DFT results

- YScPd (Pnma, orthorhombic): DFT (r2SCAN) ħω_p 2.18 eV, rms band velocity at the Fermi level 2.00 ×10⁵ m/s, ρ0λ product 22.4 ×10⁻¹⁶ Ω m², min. plasma freq. 1.72 eV, largest principal plasma frequency 2.69 eV, best-axis ρλ 15.7 ×10⁻¹⁶ Ω m²
- Mg3Pd12Sn (P4/mmm, tetragonal): DFT (r2SCAN) Pd-4d N(EF) per eV per Pd atom 0.85, Sn-5s N(EF) per eV per Sn atom 0.12, Sn-5p N(EF) per eV per Sn atom 0.21
- InAl2PAs2 (Immm, orthorhombic): PET-OMat-S (machine-learned potential) frequency of the lowest Γ-point optical mode (negative values denote imaginary frequencies) 76.15 1/cm
- GaGeTe(0001) on hexagonal CdS(10-10): r²SCAN+rVV10 W_sep 0.338 J/m^2, shortest interfacial contact distance 3.19 Å, interface dipole -0.866 eV
- shandite-type Pd3Pb2S2: r²SCAN+SOC (remark: The undoped crystal's own electrons and holes change the coefficient by 10 μV/K or more up to 10²¹ per cm³ at 300 K, up to 10²¹ at 600 K and up to 10²¹ at 900 K, and the second set's often at heavier doping and lower temperature too. Those values, of which some even have their sign reversed, hang on the overlap, and on giving electrons and holes the same relaxation time. r2SCAN can close a real gap) undoped a-axis Seebeck coefficient at 300 K -5 uV/K, undoped a-axis Seebeck coefficient at 600 K -20 uV/K, undoped a-axis Seebeck coefficient at 900 K -29 uV/K, intrinsic c-axis thermopower at 300 K -38 uV/K, intrinsic c-axis thermopower at 600 K -52 uV/K, intrinsic c-axis thermopower at 900 K -54 uV/K
- LiNbO3-type magnesium metasilicate, 4.5 GPa: HSE06+BSE binding energy Eb of the lowest-energy direct exciton 0.585 eV, excitation energy of the lowest-lying bright excitonic state 7.315 eV, real part of the complex refractive index at 589 nm with excitonic effects 1.808 [experiment: MgSiO3 (clinoenstatite) at ambient pressure: refractive index = 1.654 (at 589 nm, single value for biaxial crystal)]
- CoNiAgIr (Pmm2), -1% uniaxial strain along [010]: DFT (PBEsol) near-Fermi-level density of states (DOS, window half-width ≈ 0.2 eV) 1.409 states/eV per atom, Fermi-surface average of vF 2.042 10⁵ m/s, electron spin polarization in an energy window around EF -35.16 %, largest atomic spin magnetic moment 1.627 μ_B, E_strained − E_unstrained 1.244 meV/atom, uniaxial normal stress (compression negative) -2.660 GPa
- Bi2Cr3O8 (P63mc, hexagonal): hybrid DFT (HSE06) computed minimum direct band gap 0.33 eV
- CaHfGeO5 (C2/c): DFT (r2SCAN) absolute value of eQV_zz/h at the hafnium nucleus 2616 MHz, highest Hf NQR frequency 552 MHz, germanium electric field gradient (Vzz) 2.62 ×10²¹ V/m², germanium electric field gradient (EFG) asymmetry parameter 0.83, absolute value of eQV_zz/h at the germanium nucleus 12.4 MHz, highest Ge NQR frequency 1.94 MHz
- Nb3W2Al (P4/mmm, tetragonal): BEEF-vdW average volume per atom 17.0 Å3/atom
- Mn5Ir (Cmmm, orthorhombic): r²SCAN+SOC Ir orbital moment for magnetization along the a axis 0.025 μ_B
- Mg6Cu2Pd (P-3m1, trigonal): rMS-RPBEl computed E_gap 0.00 eV
- GeMoO4 (I41md, tetragonal): r²SCAN+DMFT on the frontier bands at 600 K instantaneous local magnetic moment along one axis from DMFT on the frontier bands 1.98 μ_B
- Ag2CoGaF7 weberite: r²SCAN+U maximum spin moment within an atomic sphere 2.63 μ_B, mean spin splitting ⟨ΔEs⟩ of the filled bands (topmost 1 eV) 0.014 eV, avg. spin splitting (CBM to CBM + 1 eV) 0.004 eV, altermagnetic stabilisation energy, min E_other − min EAM 0.3 meV per magnetic atom
- Al4C2SeS (I-4, tetragonal), Si(Al), in the growth limit that most favours this defect: r²SCAN with HSE06 band edges charge-state +1 formation energy (EF at the VB maximum) -0.65 eV, charge-state 0 formation energy (EF at the VB maximum) 1.59 eV
- C12H22Er2O23 (P1, triclinic): r²SCAN+rVV10 C44 13.5 GPa, C55 15.6 GPa, C66 19.9 GPa, C14 1.9 GPa, C15 3.3 GPa, C16 0.2 GPa
- LaMg4In2 (P42/mnm): DFT (r2SCAN) absolute value of eQV_zz/h at the indium nucleus 153 MHz, highest In NQR frequency 25.5 MHz
- c-BN(110) with a Li2S(111) overlayer: r²SCAN+rVV10 with HSE06 band edges ΔEv (Li2S relative to BN) 1.98 eV, ΔEc (Li2S relative to BN) 0.52 eV
- Ta7Mo (C2/m, monoclinic): DFT (r2SCAN) C11 320 GPa, C12 161 GPa, C13 155 GPa, C22 301 GPa, C23 165 GPa, C33 303 GPa
- EuAl2Ge2 (P-3m1, trigonal): DFT (r2SCAN) average imaginary part of the interband relative permittivity (800–2500 nm) 8.3
- SrLuIO6 (P-31c, trigonal): DFT (r2SCAN) effective mass of electrons in the (001) plane 0.61 m₀, c-axis electron effective mass 0.91 m₀
- Cs3Tb2DyS6 (C2/m, monoclinic), vanadium substituting for Dy, in the growth limit that most favours this defect: r²SCAN+rVV10 with HSE06 band edges energy of defect formation with the Fermi level at the gap centre 1.10 eV
- hafnium iodide (HfI4) (C2/c, monoclinic), Hf(i), in the growth limit that most favours this defect: r²SCAN+rVV10 with HSE06 band edges (remark: further charges may be stable) charge-state +4 formation energy (EF at the VB maximum) -2.96 eV, charge-state +3 formation energy (EF at the VB maximum) -2.52 eV, charge-state +2 formation energy (EF at the VB maximum) -1.59 eV, charge-state +1 formation energy (EF at the VB maximum) -0.08 eV, charge-state 0 formation energy (EF at the VB maximum) 2.01 eV, charge-state -1 formation energy (EF at the VB maximum) 4.50 eV
- SrIr2Ge2 (I4/mmm, tetragonal): r²SCAN+SOC (remark: The undoped crystal's own electrons and holes change the coefficient by 10 μV/K or more up to 10²¹ per cm³ at 300 K, up to 10²¹ at 600 K and up to 10²¹ at 900 K, and the second set's often at heavier doping and lower temperature too. Those values, of which some even have their sign reversed, hang on the overlap, and on giving electrons and holes the same relaxation time. HSE06 gives these bands no gap) undoped Seebeck coefficient at 300 K 0 uV/K, undoped Seebeck coefficient at 600 K -1 uV/K, undoped Seebeck coefficient at 900 K -2 uV/K
- PaZrMoO6 (P-31c): r²SCAN+U maximum spin moment within an atomic sphere 1.86 μ_B, mean spin splitting ⟨ΔEs⟩ of the filled bands (topmost 1 eV) 0.013 eV, avg. spin splitting (CBM to CBM + 1 eV) 0.011 eV, altermagnetic stabilisation energy, min E_other − min EAM 0.1 meV per magnetic atom
- C8H2Ag5N5O9 (P-1, triclinic): r²SCAN+rVV10 E_hull 784 meV/atom, cohesion energy 4.46 eV per atom, volumetric mass density 4.10 g/cm³
- La2Pd2Te (P4/mbm, tetragonal): r²SCAN+rVV10 La-5d N(EF) per eV per La atom 0.45, La-4f N(EF) per eV per La atom 0.052, Pd-4d N(EF) per eV per Pd atom 0.064, Te-5s N(EF) per eV per Te atom 0.010, Te-5p N(EF) per eV per Te atom 0.076
- CrTiTaO6 (P-31c, trigonal): r²SCAN+U E_hull 106 meV/atom, volumetric mass density 6.56 g/cm³, formation energy with SOC -2.910 eV per atom
- SiO2–Na2O–SrO–Y2O3 glass (70.2 mol% SiO2, 12.9 mol% Na2O, 12.9 mol% SrO, 4.1 mol% Y2O3): r²SCAN with HSE06's shift (remark: a learned potential made the glass) computed Tauc gap 6.203 eV, refractive index n at λ = 633 nm 1.558
- YAu6Zn6 (P6/mmm): DFT (r2SCAN) yttrium electric field gradient (Vzz) 2.70 ×10²¹ V/m², yttrium electric field gradient (EFG) asymmetry parameter 0.00, zinc electric field gradient (Vzz) 2.32 ×10²¹ V/m², zinc electric field gradient (EFG) asymmetry parameter 0.73, absolute value of eQV_zz/h at the zinc nucleus 6.86 MHz, highest Zn NQR frequency 1.90 MHz
- AlSi2C2N (Cmc21, orthorhombic): r²SCAN+rVV10 net spin moment 0.00 μ_B/atom
- C4H12Si (Pnma, orthorhombic): r²SCAN+rVV10 shifted to the HSE06 gap direct absorption onset at α = 1 μm⁻¹ 7.28 eV, computed energy difference ΔE (absorption onset minus band gap) 0.07 eV, direct absorption onset at α = 10 μm⁻¹ 8.17 eV, optical absorption coefficient for vertical transitions at a wavelength of 589 nm 0.00 per μm, photovoltaic efficiency limit of a 0.5 μm film from direct optical transitions 0.0 %